Y6Rh5Pd (Cmmm), neutral Y vacancy (next to 2 Pd and 6 Rh), 36-atom cell, from the pure elements
functional: DFT-HSE06
remark: doubtful: it includes the strain energy of another functional's geometry
formation energy: 3.03 eV

Ge2HfO6Ti (R3m, rhombohedral), neutral Ge vacancy (site 2 of 2), 40-atom cell, from the pure elements
functional: LAK
remark: doubtful: it includes the strain energy of another functional's geometry
formation energy: 1.53 eV